Crystal  Symmetry  Case  Method  Result
MgTaCu4  F-43m  -  PBEsol  formation enthalpy 0.1 eV/atom
Y$_2$Rh$_3$PtGe$_4$  P$\bar{4}$m2, No. 115  -  r²SCAN  interband ε$_2$ at 3 eV 9.1; interband ε$_2$ at 5 eV 7.4
brannerite-type MgV2O6  C2/m  Mg vacancy, in the growth that favours it most  r2SCAN with HSE06 band edges  E$_{form}$ at the VBM (q = +1) 1.55 eV; E$_{form}$ at the VBM (q = -2) 6.71 eV
Zr2Co2Cd  P4/mbm  double counting: fixed, bands: r2scan, kelvin: 600  r2SCAN+DMFT at 600 K with a fixed double counting  magnetic-ion character at the poorer band edge in DMFT, set to 0 if gapless or if a wide band determines the gap 0.00 %